Computed values

formula & symmetry & case & method & remark & result & observed \\
\hline
MgIr2Al & P4/mmm & - & r2SCAN & - & interband ε2 (3 eV) 11; interband ε2 (5 eV) 6.2 & - \\
Ti4C2SbAs & P-6m2 & - & optB88-vdW & - & formation energy -0.8 eV/atom & - \\
CaLa2HfO6 & R3 & - & PBEsol & - & elastic Debye temperature 395.0 K & - \\
Cu2(OH)3Cl & C2/m & - & r2SCAN+U & - & formation energy -1.0 eV/atom & Cu4Cl2(OH)6 (atacamite, Pnma): formation enthalpy = -396.2 kcal/mol \\
CdCoS2 & P-4m2 & - & SOGGA & not the ground state & net magnetic moment 0.7 μB/atom & - \\
Al2Se2S & C2/m & - & r2SCAN+rVV10 & - & isochoric specific heat at 298 K 0.455 J/(g K) & - \\
Sr2PI & R-3m & - & HSE06 & - & computed least direct gap 2.38 eV; computed band gap with spin-orbit coupling 2.22 eV; computed least direct gap with spin-orbit coupling 2.37 eV & - \\
VNi15Al4 & P4/mmm & - & r2SCAN + SOC & - & spin magnetisation 0.15 T & - \\
perovskite YScO3 & - & hole carriers & r2SCAN + SOC & - & Seebeck coefficient at 900 K (doping 1e+18 per cm³) 785 μV/K; Seebeck coefficient at 900 K (doping 1e+19 per cm³) 587 μV/K; Seebeck coefficient at 900 K (doping 1e+20 per cm³) 390 μV/K; Seebeck coefficient at 900 K (doping 1e+21 per cm³) 208 μV/K & - \\
C5H4ClN3O2 & Pnma & - & r2SCAN+rVV10 & - & electron density of states mass 7.0 m_e; effective density of conduction states at 300 K 4.7e+20 per cm³; distance to the next conduction band 0.00 eV; hole mass 10 m_e; hole density of states mass 17 m_e; effective density of valence states at 300 K 1.7e+21 per cm³ & - \\
Pb2TiF8 & C2/m & - & r2SCAN & - & electron density of states mass 17 m_e; effective density of conduction states at 300 K 1.8e+21 per cm³; distance to the next conduction band 0.13 eV; hole mass 1.5 m_e; hole density of states mass 1.7 m_e; effective density of valence states at 300 K 5.7e+19 per cm³ & - \\
Cs2S & Pnma & - & r2SCAN+rVV10 & - & field gradient Vzz (S) 0.80 ×10²¹ V/m²; field gradient's asymmetry (S) 0.66; quadrupole coupling size (S) 1.34 MHz; highest NQR line (S) 0.718 MHz & - \\
K2TlUS4 & P2/m & - & r2SCAN+rVV10 & - & energy above hull 26 meV/atom; cohesive energy 4.20 eV/atom; density 4.82 g/cm³; formation energy with spin-orbit coupling -1.380 eV/atom & - \\
Hf7N8 & Fm-3m & - & r2SCAN & - & bulk modulus 251 GPa & - \\
NaCdAs & Pnma & - & r2SCAN + SOC & The undoped crystal's own electrons and holes change the coefficient by 10 μV/K or more up to 10¹⁹ per cm³ at 300 K, up to 10¹⁹ at 600 K and up to 10²⁰ at 900 K, and the second set's often at heavier doping and lower temperature too. Those values, of which some even have their sign reversed, hang on the gap, and on giving electrons and holes the same relaxation time. r2SCAN can close a real gap. HSE06 gives these bands a gap of 0.14 eV & undoped conductivity over relaxation time (a, 600 K) 0.90 ×10¹⁸ per Ω m s; undoped conductivity over relaxation time (a, 900 K) 1.7 ×10¹⁸ per Ω m s; undoped conductivity over relaxation time (b, 300 K) 0.40 ×10¹⁸ per Ω m s; undoped conductivity over relaxation time (b, 600 K) 1.2 ×10¹⁸ per Ω m s; undoped conductivity over relaxation time (b, 900 K) 2.2 ×10¹⁸ per Ω m s & - \\
Ba2Pd4Al3 & Cmce & - & r2SCAN & - & states at the Fermi level 0.45 per eV per atom & - \\
TiNbSe4 & C2/m & - & r2SCAN+rVV10 & metallic, and in good metals electrons carry most of the heat & bulk over shear modulus 1.43; longitudinal sound speed 3.71 km/s; transverse sound speed 2.23 km/s; mean sound speed 2.47 km/s; Debye temperature 262 K; minimum lattice thermal conductivity 0.58 W/(m K) & - \\
Sc3Al2Ge4 & C2/m & - & r2SCAN & - & elastic constant (C46) 10.3 GPa & - \\
Al3MoO6 & Ia-3 & double counting: following, bands: r2scan, kelvin: 600 & r2SCAN+DMFT at 600 K, paramagnetic & - & gap of the paramagnet by DMFT 2.7 eV; paramagnet's largest lasting local moment along one axis by DMFT 2.82 μB; largest instantaneous local moment along one axis by DMFT 2.97 μB & - \\
C8H7N3O2 & P-1 & - & r2SCAN+rVV10 & - & energy above hull 267 meV/atom; cohesive energy 5.07 eV/atom; density 1.58 g/cm³ & - \\
Cs2CdPbO4 & P2/m & - & PBEsol & - & transverse speed of sound in a polycrystal 2.104 km/s; elastic Debye temperature 269.3 K & - \\
LaNiCu2 & R3m & - & r2SCAN & - & lowest optical phonon at the zone centre (negative if imaginary) 62.07 cm⁻¹ & - \\
CeOs2 & P63/mmc & - & r2SCAN & - & formation energy -0.2 eV/atom & - \\
CdZn3Se4 & Amm2 & Zn vacancy, site 2a at 0 0 0.5 & r2SCAN+rVV10 with HSE06 band edges & further charges may be stable & unpaired electrons (charge +2) 0.00; unpaired electrons (charge -1) 1; unpaired electrons (charge -2) 0.00 & - \\